Simulation summary

| compound | space group | system | theory | remark | result |
|---|---|---|---|---|---|
| cubic HfFeIrZn | F$\bar{4}$3m, No. 216 | - | MACE-MPA-0 (machine-learned potential) | - | lowest optical phonon at the zone centre (negative if imaginary) 143.2 cm⁻¹ |
| monoclinic calcium metavanadate | C2/m, No. 12 | - | r2SCAN meta-GGA | - | electron density of states mass 16 m_e; effective density of conduction states at 300 K 1.6e+21 per cm³; distance to the next conduction band 0.00 eV; hole mass 5.5 m_e; hole density of states mass 6.6 m_e; effective density of valence states at 300 K 4.3e+20 per cm³ |
| NaTlIn4 | Immm | - | r2SCAN meta-GGA | - | net moment 0.00 μB per atom |
| In15SnBi4 | P4/mmm | 119Sn Mössbauer spectrum | r2SCAN+rVV10 | - | isomer shift against CaSnO3 or SnO2 (Sn) 2.78 mm/s; quadrupole splitting (Sn) 0.25 mm/s; field gradient Vzz (Sn) -3.07 ×10²¹ V/m²; field gradient's asymmetry (Sn) 0.00 |
| Au2Se3 | C2/c | - | r2SCAN + SOC | - | valence spin splitting 0.00 meV; valence spin splitting coefficient α 0.00 eV Å; conduction spin splitting 0.00 meV; conduction spin splitting coefficient α 0.00 eV Å |
| cubic V$_6$CoRh | Pm$\bar{3}$, No. 200 | - | r2SCAN meta-GGA | - | bulk modulus 222 GPa |
| orthorhombic Y$_3$ZnC | Pnma, No. 62 | - | r2SCAN meta-GGA | - | interband ε2 (0.5 eV) 30; interband ε2 (0.75 eV) 17; interband ε2 (1 eV) 17; interband ε2 (1.25 eV) 21; interband ε2 (1.5 eV) 18; interband ε2 (2 eV) 15 |
| cubic Sr$_2$AuSb | Fm$\bar{3}$m, No. 225 | - | r2SCAN meta-GGA | - | volume 30.6 Å³ per atom |
| orthorhombic BiCuHfS$_4$ | Imma, No. 74 | - | GGA-PBEsol | doubtful: the gap is so narrow that the bands may be inverted | mean electron mass 0.30 electron masses |
| monoclinic CsNd(SeO$_3$)$_2$ | C2/c, No. 15 | - | r2SCAN meta-GGA | - | nearest neighbours (Se–O) 1.69 Å; nearest neighbours (Nd–O) 2.44 Å; nearest neighbours (Cs–O) 2.95 Å |
| hexagonal CaRh$_3$Cu$_2$ | P6/mmm, No. 191 | - | r2SCAN meta-GGA | - | net moment 0.00 μB per atom |
| monoclinic BaBiBS$_4$ | C2/m, No. 12 | B vacancy defect, in the growth limit that most favours this defect | r2SCAN with HSE06 band edges | - | formation energy with Fermi level in mid gap 0.42 eV |
| Fm-3m PbTe(110) on P43212 Cu2S(100) | - | - | r2SCAN+rVV10 | - | work of separation 0.54 J/m²; shortest distance across 2.59 Å; interface dipole -0.86 eV |
| orthorhombic Y$_4$GeCBi | Cmcm, No. 63 | - | r2SCAN meta-GGA | - | interband ε2 (0.5 eV) 29; interband ε2 (0.75 eV) 20; interband ε2 (1 eV) 14; interband ε2 (1.25 eV) 11; interband ε2 (1.5 eV) 9.7; interband ε2 (2 eV) 12 |
| tetragonal ZnMnAsO | P4/nmm, No. 129 | parallel spin alignment | GGA-PBEsol | - | largest spin moment on one atom 3.825 μB; density of states within about 0.4 eV of the Fermi level 0.426 states/eV per atom; spin polarisation near the Fermi level 42.66 % |
| tetragonal LaYAg$_2$Bi$_4$ | P4mm, No. 99 | - | r2SCAN+rVV10 | - | field gradient Vzz (La) 2.80 ×10²¹ V/m²; field gradient's asymmetry (La) 0.00; quadrupole coupling size (La) 13.9 MHz; highest NQR line (La) 2.99 MHz; field gradient Vzz (Y) 0.03 ×10²¹ V/m²; field gradient Vzz (Ag) 0.41 ×10²¹ V/m² |
| alpha-aluminum(III) oxide | R$\bar{3}$c, No. 167 | La at the Al position paired with La at the Al position | HSE06 hybrid DFT | shallow levels aren't counted | highest stable charge 2 e; lowest stable charge -1 e |
| C12H12AlCl2N | P21 | - | r2SCAN+rVV10 | - | mean electron mass 5.00 electron masses |
| cubic MnRuIrGe | F$\bar{4}$3m, No. 216 | (110) slab, 8.5 Å slab | GGA-PBEsol | - | net moment 0.82 μB per atom |
| monoclinic YInGe$_2$O$_7$ | C2, No. 5 | - | r2SCAN meta-GGA | - | volume 13.4 Å³ per atom |
| orthorhombic MnBAsO | Pmc2$_1$, No. 26 | - | HSE06 hybrid DFT | - | computed band gap 0.00 eV |
| Cs3SrCa2F9 | P-3m1 | - | r2SCAN meta-GGA | - | energy above hull 7 meV/atom; cohesive energy 4.78 eV/atom; density 4.21 g/cm³ |
| orthorhombic barium copper tin selenide | Ama2, No. 40 | (100) slab | r2SCAN meta-GGA | - | surface ionization energy 3.76 eV |
| monoclinic Ag$_2$B$_2$SeS$_3$ | C2, No. 5 | antisite Se on the B sublattice, in the growth limit that most favours this defect | r2SCAN with HSE06 band edges | - | formation energy with Fermi level in mid gap 1.73 eV |